formula	symmetry	system	functional	remark	result
amorphous B$_{25.2}$Mg$_{22.3}$O$_{37.3}$N$_{15.2}$	-	-	r2SCAN+rVV10	a learned potential made the glass	average Z*(B) 1.97 e; average Z*(Mg) 2.03 e; average Z*(N) -2.00 e; average Z*(O) -1.72 e
YScMgZn	P4mm	-	r²SCAN	-	volume per atom 23.0 Å^3/atom
Mo$_3$Ni$_2$Pt$_4$	C2/m	-	r²SCAN	-	volume-normalized absorption cross section of a small nanosphere in water (400–700 nm) 7.5 μm²/μm³; volume-normalized absorption cross section of a small nanosphere in water (700–1350 nm) 2.9 μm²/μm³
CaRh$_6$SiSb$_3$	P$\bar{6}$m2	-	r²SCAN	-	reflectance dip wavelength 560 nm; dip reflectance 49 %
Ti$_6$Ni$_7$Al$_{16}$	Fm$\bar{3}$m	(111) surface plane, outermost layer 3 Ti, subsurface 3 Al and, on the other side, outermost layer 3 Al, subsurface Ni$_4$Al$_2$	r²SCAN	-	surface energy averaged over both terminations 1.87 J m⁻²; mean direction-averaged surface stress (tensile positive) 2.1 N/m
Cu2HgSnTe1.5S2.5	I-42m, no. 121	random solid solution	r2SCAN+rVV10	-	⟨d$_{NN}$(Cu–Te)⟩ 2.58 Å; ⟨d$_{NN}$(Cu–S)⟩ 2.30 Å; ⟨d$_{NN}$(Hg–Te)⟩ 2.78 Å; ⟨d$_{NN}$(Hg–S)⟩ 2.60 Å; ⟨d$_{NN}$(Sn–Te)⟩ 2.75 Å; ⟨d$_{NN}$(Sn–S)⟩ 2.47 Å
Cs$_8$Sb$_2$Se	Immm	121Sb Mössbauer parameters	r2SCAN+rVV10	-	Sb isomer shift relative to InSb 0.87 mm/s; Sb Mössbauer quadrupole coupling constant e²qQ 2.32 mm/s; main component V$_{zz}$ of the EFG tensor at Sb -5.29 ×10²¹ V/m²; asymmetry parameter of the electric field gradient at Sb 0.63
Cs2PtF6	P-3m1	(10-10) surface, 10.7 Å film	HSEsol	-	calculated bandgap energy 4.85 eV
TbGaTeO$_6$	P312	-	HSE06	4f levels left out	calculated bandgap energy 5.19 eV
HfNi15	P4/mmm	-	r²SCAN	-	Fermi-level DOS including spin-orbit effects 1.13 per eV per atom; SOC-corrected cohesive energy 4.74 eV per atom
Rb3Bi3USe8	#166	-	r2SCAN+rVV10	-	energy above the convex hull 4 meV atom⁻¹; atomisation energy per atom 3.55 eV per atom; ρ 5.81 g cm⁻³; SOC-corrected formation energy -0.976 eV per atom
CaSnSb2O8	C2/m	-	GGA-PBEsol	doubtful: it relaxed to a cell whose proportions differ from the given one's by over 8%	lowest zone-center optical phonon frequency (negative if imaginary) 77.07 cm⁻¹; ⟨ε$_∞$⟩ 4.517; direction-averaged n(0) 2.125